DFT results

1. calomel (dimercury dichloride): RPBE (remark: it relaxed far from the starting structure) highest Γ phonon frequency (with NAC) 303 cm-1